First-principles data

compound	symmetry	functional	shortest Ce–Bi distance [angstrom]	shortest Pb–Bi distance [angstrom]	dNN(Pb–Pb) [angstrom]
Bi3Pb3Ce2	Pmmm	r2SCAN+rVV10	3.41	3.41	3.41